DFT results

r2SCAN+U run on Mn3FeO4F4 (C2) finished: unit cell volume = 259.0 Å³, number of formula units Z = 2
PBEsol run on fcc palladium finished: unit-cell volume (4 atoms) = 58.17 Å³